CaZn12 (I4/mmm) by r2SCAN meta-GGA => unit-cell volume (26 atoms) 399.1 Å³
Li5Mn2Ni5O12 (C2, #5) by PBE+U => unit-cell volume 426.2 Å³, number of atoms in the cell 48
ZrSnO4 (P21/c, #14) by r2SCAN meta-GGA (remark: doubtful: two programs disagree under PBEsol) => unit-cell volume 150.5 Å³, number of atoms in the cell 12
ordered In0.25Al0.75P0.5As0.5 (R3m, #160) by DFT-LDA => unit-cell volume (hexagonal axes) 536.2 Å³, number of atoms in the cell 24, volume per atom 22.34 Å³
Ni3In2Bi2 (C2/m, #12) by vdW-DF-C09 => unit-cell volume (Z = 2) 268.0 Å³
thortveitite-type In2Ge2O7 by r2SCAN meta-GGA => unit-cell volume (Z = 2) 285.6 Å³
Fe2Rh4InGa (P4/mmm, #123) by r2SCAN meta-GGA => unit-cell volume 113.4 Å³, number of formula units Z 1
Zr6AuZn5 (Immm) by r2SCAN meta-GGA => unit-cell volume 448.6 Å³, number of atoms in the cell 24, volume per atom 18.69 Å³